Computed values

[r²SCAN] TiSi₁₅C₁₆ in I4̄3m, no. 217: volume of the conventional unit cell = 672.0 Å³, number of atoms in the cell = 64